First-principles data

## ZnCdC2O6 (space group R-3)
PBEsol+D3(BJ) results
unit cell volume (hexagonal axes, 30 atoms): 305.8 Å³

## Ti3ZnN2 (space group P63/mmc)
HSE06 results
unit cell volume: 141.6 Å³
number of atoms in the cell: 12

## KAuGe2 (space group P4/mmm)
PBEsol results
volume of the unit cell (Z = 1): 171.6 Å³

## α-quartz GeO2 (space group P3221)
PBE results
volume of the conventional unit cell: 127.6 Å³
number of formula units Z: 3
volume per atom: 14.18 Å³

## Rb2NaUS4 (space group P2/m)
r2SCAN+rVV10 results
unit cell volume (Z = 1): 218.7 Å³

## Tl2GaAlTe4 (space group I-42m)
r2SCAN+rVV10 results
cell volume V: 492.6 Å³
number of formula units Z: 2

## ScInAl2O6 (space group R3)
RPBE results
volume of the unit cell (hexagonal axes, Z = 3): 314.6 Å³
volume per atom: 10.49 Å³

## ScLaAl2O6 (space group P-3m1)
PBEsol results
volume of the conventional unit cell: 117.6 Å³
number of formula units Z: 1

## Cu3Ga (space group Pm-3m)
r2SCAN results
conventional cell volume: 48.56 Å³
number of formula units Z: 1

## Li4PtHfO6 (space group C2)
r2SCAN results
unit cell volume (24 atoms): 229.4 Å³

## C10H15N3O8 (space group P1)
rVV10 results
conventional cell volume: 307.2 Å³
number of atoms in the cell: 36
volume per atom: 8.532 Å³

## Ba2AlSbO6 (space group P-3m1)
r2SCANh results
unit-cell volume (10 atoms): 147.4 Å³

## lanthanum diphosphide (space group Cc)
r2SCAN results
unit cell volume: 1117 Å³
number of formula units Z: 16

## platinum(IV) selenide (space group Pa-3)
HISS results
cell volume: 229.6 Å³
number of formula units Z: 4

## Li3Au5 (space group Cmmm)
r2SCAN results
unit-cell volume: 250.7 Å³
number of atoms in the cell: 16

## YScAlInN4 (space group Cm)
PET-MAD-S 1.6 (machine-learned potential) results
unit cell volume (Z = 2): 192.4 Å³

## KW3Te3 (space group P63/m)
r2SCAN+rVV10 results
conventional cell volume: 372.3 Å³
number of atoms in the cell: 14
volume per atom: 26.59 Å³

## Cd4SeSTe2 (space group Pm)
PBEsol results
volume of the unit cell (8 atoms): 241.7 Å³
volume per atom: 30.21 Å³

## Au4Al3 (space group I4/mmm)
r2SCAN results
volume of the unit cell (14 atoms): 231.0 Å³

## TiTaRuCo5 (space group Pmm2)
r2SCAN results
unit cell volume (Z = 1): 95.36 Å³

## Zr2Si3Ge (space group C2)
PBE results
unit cell volume (12 atoms): 204.8 Å³

## cubic silver tantalate
PBEsol results
conventional cell volume (Z = 1): 61.86 Å³
volume per atom: 12.37 Å³

## Ti6Al2C (space group P-3m1)
r2SCAN results
unit cell volume: 138.7 Å³
number of atoms in the cell: 9

## Mg4TiO5 (space group I4/mmm)
r2SCAN results
volume of the unit cell: 190.4 Å³
number of formula units Z: 2
volume per atom: 9.520 Å³